Simulation summary

| Compound | Symmetry | Method | Average vibrational frequency of the strontium atoms [1/cm] | Average vibrational frequency of the hafnium atoms [1/cm] | Average vibrational frequency of the germanium atoms [1/cm] | Average vibrational frequency of the oxygen atoms [1/cm] |
|---|---|---|---|---|---|---|
| GeHfO₅Sr | #15 | r2SCAN | 131 | 160 | 304 | 445 |